Computed values

Cs2LiTlF6 in Fm-3m, no. 225 / DFT (PBEsol) / cell volume V 666.8 Å³ / number of formula units Z 4
Ca3PBr3 in Pm-3m, no. 221 / r2SCAN+rVV10 / cell volume V 198.6 Å³ / number of atoms in the cell 7 / volume per atom 28.37 Å³
Cs3AuI2 in I4/mmm / DFT (LDA) / cell volume V (12 atoms) 582.9 Å³
Zr2TcIn in P4/mmm, no. 123 / DFT (r2SCAN) / cell volume V 79.76 Å³ / number of formula units Z 1
Ta2VS6 in P-31m / rev-vdW-DF2 / cell volume V (Z = 1) 168.0 Å³
VCoSb in F-43m / DFT (r2SCAN) / cell volume V 196.3 Å³ / number of formula units Z 4 / volume per atom 16.36 Å³
Sc2AlRu in P4/mmm / DFT (r2SCAN) / cell volume V 70.58 Å³ / number of atoms in the cell 4
RuRh4 in R-3m / DFT (r2SCAN) / cell volume V (hexagonal axes) 205.1 Å³ / number of atoms in the cell 15
Sc4PtGa3 in P4/mmm, no. 123 / DFT (r2SCAN) / cell volume V 147.4 Å³ / number of atoms in the cell 8 / volume per atom 18.42 Å³
HfS2 in Pa-3, no. 205 / vdW-DF2 / cell volume V (12 atoms) 263.5 Å³
Li4IClBr2 in I-4, no. 82 / HISS / cell volume V 406.3 Å³ / number of formula units Z 2 / volume per atom 25.39 Å³
Hg2PbSiP4 in I-4 / hybrid DFT (HSE06) / cell volume V 381.2 Å³ / number of atoms in the cell 16
Si2CGe in I-42d / DFT (r2SCAN) / cell volume V 238.3 Å³ / number of atoms in the cell 16
Zr6O11 in Pmm2, no. 25 / DFT (r2SCAN) / cell volume V (17 atoms) 201.8 Å³
TaNi3 in P63/mmc / r2SCAN+rVV10 / cell volume V (Z = 2) 94.94 Å³ / volume per atom 11.87 Å³
LaRh2Ge2 in I4/mmm / DFT (r2SCAN) / cell volume V (10 atoms) 187.9 Å³
cubic GaAs / revPBE / cell volume V 195.8 Å³ / number of formula units Z 4
Pb2FeNbO6 in Pmm2, no. 25 / DFT (PBE) / cell volume V (10 atoms) 147.0 Å³ / volume per atom 14.70 Å³
Al2NP in Pmn21 / WC / cell volume V (8 atoms) 117.1 Å³
TlI-type SnS / rev-vdW-DF2 / cell volume V 192.9 Å³ / number of formula units Z 4
SrP6 in Fddd / DFT (r2SCAN) / cell volume V (Z = 8) 1181 Å³
Ti3Cr8Al in R3m, no. 160 / DFT (r2SCAN) / cell volume V (hexagonal axes, Z = 3) 470.5 Å³ / volume per atom 13.07 Å³
A15 V3Sn in Pm-3n / HSE12 / cell volume V 117.7 Å³ / number of formula units Z 2
β-NaFeO2-type LiGaS2 / revPBE / cell volume V 340.2 Å³ / number of formula units Z 4